{"formula": "triclinic FePuF6", "sg": "#2", "xc": "HSE06", "calculated band gap in one spin channel [eV]": 7.89}